Simulation summary

r2SCAN+rVV10 predicts that Cmcm MgTi2O5(110) on Pna21 ZnGeN2(010) has a work of separation per unit area of 1.79 J/m², a shortest interfacial contact distance of 1.84 Å and an interfacial dipole shift of -0.79 eV.

r2SCAN+rVV10 gives Au2Se [P4/nmm] a reflectivity (450 nm) of 40 %, a reflectivity (550 nm) of 35 %, a reflectivity (633 nm) of 35 % and a reflectivity (650 nm) of 35 %.